Calculated properties

Formula; Method; Remark; Result
Au(111) in contact with BaWO4(001); r2SCAN+rVV10 with HSE06 band edges; -; electron barrier 3.02 eV
MoN(10-10) deposited on ZrOS(100); r2SCAN+rVV10 with HSE06 band edges; this method failed a lab check: a barrier's change between two metals on one substrate; "electron barrier 0.96 eV; hole barrier 2.52 eV"